1. double perovskite Ba2MgUO6: r²SCAN total spin moment per formula unit 0.00 μB
2. LuPd2Ge (space group Pnma): r²SCAN total spin moment per formula unit 0.00 μB
3. PtPdCo4 (space group R-3m): rSCAN (remark: another spin order may be lower) total spin moment per formula unit 8.59 μB
4. MgAg8Sb (space group P4/m): r²SCAN total spin moment per formula unit 0.00 μB